Computed values

With ensemble Monte Carlo (on r2SCAN's valleys corrected by HSE06), we obtain for As3 Sr2 Zn2 (C2/m) (remark: with couplings borrowed from higher states) an electron v_d (20 kV/cm) of 0.588 10⁷ cm/s.
Calculations on Gd2 O6 W1 (I-42m) with r2SCAN meta-GGA yield a reciprocal of the direction-averaged inverse hole effective mass of 2.206 m₀ and a maximum spin magnetic moment on a single atom of 6.754 Bohr magnetons.
With r2SCAN meta-GGA, we obtain for Am1 O6 Ta1 Yb2 (P2₁/c) a n(Am 5f) per atom summed over filled states of 6.6, a DOS-weighted average of E − E_F over occupied Am 5f states of -0.72 eV, a n(Ta 5d) per atom summed over filled states of 2.4, a DOS-weighted average of E − E_F over occupied Ta 5d states of -6.91 eV, a n(O 2p) per atom summed over filled states of 4.9 and a DOS-weighted average of E − E_F over occupied O 2p states of -5.52 eV.
Calculations on Ti₃GaC₂ MAX phase(10-12) (terminated by a half layer of Ga₂C₂ over Ti) with r2SCAN meta-GGA yield a specific surface energy of 2.6 J m-2.
Calculations on S1 Se1 W1 (Pmma) with r2SCAN+D3(BJ) yield a reciprocal of the direction-averaged inverse hole effective mass of 0.745 m₀.
Calculations on Cl1 In1 Sc2 Se4 (C2/m) with DFT (PBEsol) yield a Debye temperature derived from elastic moduli of 296.8 K.
With r2SCAN meta-GGA, we obtain for Am2 Br1 O2 (C2/m) a n(Br 4p) per atom summed over filled states of 5.3 and a DOS-weighted average of E − E_F over occupied Br 4p states of -5.06 eV.
With r2SCAN meta-GGA, we obtain for S8 Sc3 Y4 (C2/m) a wavelength of the dip in R(λ) of 500 nm and a reflectivity at the dip of 4 %.
With r2SCAN with HSE06 band edges, we obtain for Bi/AlP (110) (remark: this method failed a lab check: a barrier's change between two contacts on one III–V crystal; this method failed a lab check: a barrier's change between two nitrides or other such compounds on Si or Ge) a φ_Bn of 0.786 eV and a φ_Bp of 1.47 eV.
Calculations on the 121Sb Mössbauer resonance in Ce1 Cr1 O6 Sb1 (P-31c) with r2SCAN meta-GGA yield a Sb IS vs. InSb of 7.74 mm/s, an antimony nuclear quadrupole coupling e²Qq of -1.53 mm/s, a Sb-site V_zz of 3.49 ×10²¹ V/m² and an EFG asymmetry parameter η at the Sb site of 0.01.
With r2SCAN+rVV10, we obtain for C15 KBi₂ a vibrational free energy F_vib at T = 50 K of 10 meV atom⁻¹, a vibrational free energy F_vib at T = 100 K of -1 meV atom⁻¹, a vibrational free energy F_vib at T = 200 K of -40 meV atom⁻¹, a vibrational free energy F_vib at T = 298 K of -91 meV atom⁻¹, a vibrational free energy F_vib at T = 600 K of -293 meV atom⁻¹ and a vibrational free energy F_vib at T = 1000 K of -620 meV atom⁻¹.
With r2SCAN+rVV10, we obtain for amorphous Si62B22C10N6 at 2.080 g/cm³ (remark: a learned potential made the glass; this method failed its lab check; its conductivities tend to be low) a κ_AF(100 K) of 0.371 W m-1 K-1, a κ_AF(150 K) of 0.510 W m-1 K-1, a κ_AF(200 K) of 0.593 W m-1 K-1, a κ_AF(250 K) of 0.644 W m-1 K-1, a κ_AF(400 K) of 0.712 W m-1 K-1 and a κ_AF(500 K) of 0.731 W m-1 K-1.
Calculations on the 119Sn Mössbauer resonance in Bi1 Pd3 Sn4 Sr2 (P-4m2) with r2SCAN meta-GGA yield a mean IS (vs. CaSnO₃ or SnO₂) of 2.02 mm/s.
With r2SCAN+rVV10, we obtain for Mn1 S6 Te2 (C2/m) a bulk modulus B of 29 GPa.
Calculations on chalcopyrite ZnGeAs₂ (0.5 GPa) with r2SCAN meta-GGA yield a Voigt–Reuss–Hill shear modulus of 44.99 GPa, a Hill Young's modulus E_H of 112.1 GPa, a single-crystal elastic constant C11 of 114.7 GPa, a single-crystal elastic constant C12 of 52.31 GPa and a single-crystal elastic constant C13 of 53.23 GPa.
With r2SCAN with HSE06 band edges, we obtain for a Si dopant on an Al site in monoclinic Y₄Al₂O₉ (crystallographic site 4e at (0.46, 0.17, 0.12), synthesis conditions most favoring the defect) (remark: further charges may be stable) a defect formation energy at mid-gap of -1.37 eV.
Calculations on N3 Ti4 (I4/mmm) with r2SCAN meta-GGA (remark: metallic, and in good metals electrons carry most of the heat) yield an electronic thermal conductivity LσT at room temperature (Wiedemann–Franz) of 18 W m-1 K-1, a Pugh's ratio B/G of 2.18, a speed of sound (longitudinal) of 8.79 km/s, a transverse speed of sound of 4.69 km/s, a Debye sound velocity v_D of 5.24 km/s, a Debye temperature T_D of 707 K and a minimum lattice thermal conductivity of 2.1 W m-1 K-1.
Calculations on Eu1 K1 P1 S4 (Pnma) with r2SCAN+rVV10 yield a K-site V_zz of 1.72 ×10²¹ V/m², an EFG asymmetry parameter η at the K site of 0.27, a magnitude of C_Q(K) of 2.50 MHz, a highest-frequency K NQR line of 1.27 MHz, a Eu-site V_zz of -8.49 ×10²¹ V/m² and an EFG asymmetry parameter η at the Eu site of 0.44.
With mTASK, we obtain for KAgZnS2 (P2/c) a calculated bandgap of 3.7 eV.
Calculations on chalcopyrite ZnSnAs₂ (uniaxial strain ∥ [110]: +0.8%) with r2SCAN meta-GGA yield a calculated bandgap of 0.3 eV. Measurements on unstrained ZnSnAs2 (I-42d) find a band gap of 0.7 eV.
With r2SCAN meta-GGA, we obtain for L10-ordered MnIr a modulus of rigidity (G) of 151 GPa and a Young's modulus of 369 GPa.
Calculations on MgCd2Hg2Te5 (I-4m2) (+1% uniaxial strain along [001]) with HSE06 hybrid DFT yield a mean transverse normal strain of -0.388 %.
With r2SCAN meta-GGA, we obtain for Al3 Ca3 Cu1 Si2 (P-62m) a reflectance at a wavelength of 450 nm of 54 %, a reflectance at a wavelength of 550 nm of 60 %, a reflectance at a wavelength of 633 nm of 60 % and a reflectance at a wavelength of 650 nm of 60 %.
With HSE06+BSE, we obtain for Cs2MgBrCl3 (Immm) a ground-state direct-exciton binding energy of 0.888 eV, a lowest bright exciton energy of 5.006 eV and a refractive index at 589 nm including excitonic effects of 1.818.